DFT results

Formula & Space group & Case & Functional & Result & expt. \\
\hline
IrPd$_3$Pt$_4$ & I4/mmm, no. 139 & - & DFT (r2SCAN) & mean Ir Bader volume 15.1 Å3; mean Pd Bader volume 13.7 Å3; mean Pt Bader volume 15.8 Å3 & - \\
V$_8$WGe & R$\bar{3}$m, no. 166 & no spin & DFT (r2SCAN) & V/N 13.5 A^3/atom & - \\
In$_2$Nb$_3$F$_9$ & C2/m, no. 12 & - & DFT (r2SCAN) & E_above_hull 53 meV/atom; crystal binding energy relative to isolated atoms 4.92 eV atom⁻¹; volumetric mass density 4.59 g/cm3 & - \\
UIBr$_3$ & C2/m, no. 12 & - & r²SCAN+rVV10 & E_above_hull 4 meV/atom; crystal binding energy relative to isolated atoms 3.85 eV atom⁻¹; volumetric mass density 5.47 g/cm3; formation energy with SOC -1.462 eV atom⁻¹ & UIBr3 (phase not stated): formation enthalpy -727.6 kJ/mol, or -1.508 eV/atom (298.15 K, solution calorimetry) \\
Sr2MnGe2O7 & P-421m & - & r²SCAN+U & linear thermal expansion coefficient α$_a$ at 300 K 10.4 ppm/°C; α$_b$ (300 K) 10.4 ppm/°C; coefficient of thermal expansion (CTE) in the c direction at 300 K 16.9 ppm/°C & - \\
Ag$_4$CdSi$_2$S$_7$ & Cc, no. 9 & - & DFT (r2SCAN) & principal EFG component V$_{zz}$ at the Cd site 8.09 ×10²¹ V/m²; electric field gradient asymmetry η at the cadmium nucleus 0.21 & - \\
La$_2$O(CN$_2$)$_2$ & C2/c, no. 15 & V$_{O}$ migration, ion charge: -2, path: the easiest & HSE06 on a learned potential's paths & migration energy barrier 1.46 eV & - \\
Tl2Ti2O7 & C2/m & - & DFT (r2SCAN) & mean Tl Bader volume 16.5 Å3; mean Ti Bader volume 7.9 Å3; mean O Bader volume 16.0 Å3 & - \\